| compound | symmetry | theory | bandgap pressure coefficient αP [meV/GPa] | theoretical V(dE_g/dV) [eV] | theoretical V(∂Eg^dir/∂V) [eV] | volume dependence of the magnetic moment, ∂ln m/∂ln V | incompressibility K [GPa] |
|---|---|---|---|---|---|---|---|
| silver chromium titanium sulfide (AgCrTiS4) | P2/m | r²SCAN | -42.4 | 2.56 | 2.56 | 0.18 | 60.4 |